1. MgNi6Ga6 [Immm]: r²SCAN unit-cell volume (26 atoms) 339.0 Å³
2. InGaAl3Sb5 [Imm2]: r²SCAN unit cell volume 608.4 Å³, number of atoms in the cell 20
3. Sb2P4O13 [C2/c]: r2SCAN+rVV10 unit-cell volume 1030 Å³, number of atoms in the cell 76
4. cristobalite-type PNO [I2_12_12_1]: PBEsol+D3 cell volume V 142.0 Å³, number of atoms in the cell 12, volume per atom 11.83 Å³
5. BaNbS3 [P6_3/mmc]: r2SCAN+rVV10 unit cell volume 232.5 Å³, number of formula units Z 2
6. ScNbGa2 [P4/mmm]: GGA-PBE unit-cell volume (Z = 1) 70.41 Å³
7. Ti2NbCu2Zn5 [P4/mbm]: r²SCAN cell volume 287.8 Å³, number of formula units Z 2, volume per atom 14.39 Å³
8. Cu2ZnGeS2Se2 [C2]: MACE-MPA-0 (machine-learned potential) unit cell volume 332.7 Å³, number of atoms in the cell 16, volume per atom 20.79 Å³
9. NbBSe [R-3m]: r2SCAN+rVV10 volume of the conventional unit cell (hexagonal axes) 272.4 Å³, number of formula units Z 6, volume per atom 15.14 Å³
10. BaLaIr [P3m1]: HSE conventional cell volume (3 atoms) 117.3 Å³
11. La2Hf2O7 pyrochlore: GGA-PBEsol volume of the unit cell (88 atoms) 1220 Å³
12. Cd5Zn [P-6m2]: HSE conventional cell volume (Z = 1) 125.8 Å³
13. RbRhSe2 [R-3m]: GGA-PBEsol unit cell volume (hexagonal axes, Z = 3) 280.5 Å³
14. chalcopyrite CdSnP2 [I-42d]: r2SCAN+rVV10 cell volume V (16 atoms) 403.5 Å³
15. Pb2HgSnS4 [Pmm2]: PET-OMAD-S (machine-learned potential) cell volume 189.8 Å³, number of atoms in the cell 8, volume per atom 23.73 Å³
16. Na2Cu(SO4)2·2H2O [P2_1/c]: r²SCAN cell volume 381.1 Å³, number of atoms in the cell 38
17. Ca3Bi2 [P-3m1]: GGA-PBEsol volume of the conventional unit cell 168.9 Å³, number of formula units Z 1
18. Na2Zn2BiAs [P-4m2]: HSE unit-cell volume 142.5 Å³, number of formula units Z 1
19. HfFeNiAl [F-43m]: r²SCAN cell volume V 221.8 Å³, number of formula units Z 4, volume per atom 13.86 Å³
20. RaCd2Sb2 [Pnma]: HSE06+D3 cell volume 616.2 Å³, number of formula units Z 4
21. AgAuZnGeTe4 [I-4]: GAM unit cell volume (Z = 2) 533.1 Å³
22. HgZn3S2Te2 [P3m1]: WC conventional cell volume 197.8 Å³, number of formula units Z 1
23. GaV4S8 [F-43m]: PBE+D3 unit cell volume 866.3 Å³, number of formula units Z 4
24. Sr2Au3Zn [Pmm2]: r2SCAN+rVV10 unit cell volume (6 atoms) 148.4 Å³